DFT results

[r2SCAN+DMFT at 600 K with no U on the anions and a fixed double counting, paramagnetic, from the conductivity under 0.5 eV] CoCr2Se4 (C2/m) (remark: as a metal, which may be false): DMFT plasma frequency from the optical conductivity below 0.5 eV = 2.53 eV
[r2SCAN+DMFT at 600 K with no U on the anions, paramagnetic, from the conductivity under 0.5 eV] Ni7Sr3N4 (Immm): DMFT plasma frequency from the optical conductivity below 0.5 eV = 2.94 eV
[r2SCAN+DMFT at 600 K with a fixed double counting, paramagnetic, from the conductivity under 0.5 eV] Fe2BaGe2 (I4/mmm), double counting: fixed, bands: r2scan, kelvin: 600, wavelength: 5000: DMFT plasma frequency from the optical conductivity below 0.5 eV = 2.64 eV